Simulation summary

At the r²SCAN+rVV10 level, TlMoO₂F₃ [Imma] shows a field gradient Vzz (O) of 5.30 ×10²¹ V/m², a field gradient's asymmetry (O) of 0.28, a quadrupole coupling size (O) of 3.28 MHz and a highest NQR line (O) of 0.969 MHz. According to r2SCAN, MgInVS₄ [Imma] has a field gradient Vzz (Mg) of -0.31 ×10²¹ V/m², a field gradient's asymmetry (Mg) of 0.56, a quadrupole coupling size (Mg) of 1.48 MHz, a highest NQR line (Mg) of 0.420 MHz, a field gradient Vzz (In) of 7.17 ×10²¹ V/m² and a field gradient's asymmetry (In) of 0.14.